DFT results

KO2Y in P6_3/mmc, No. 194 by r²SCAN + spin-orbit coupling => spin-splitting energy ΔE (VB) 0.00 meV, k-linear spin-splitting coefficient of the valence band 0.00 eV Å, SOC-induced conduction-band spin splitting 0.00 meV, spin-splitting parameter α of the conduction band 0.00 eV Å
Cs4Cu6S5 in P31m by r²SCAN + spin-orbit coupling => spin-splitting energy ΔE (VB) 0.00 meV, SOC-induced conduction-band spin splitting 0.00 meV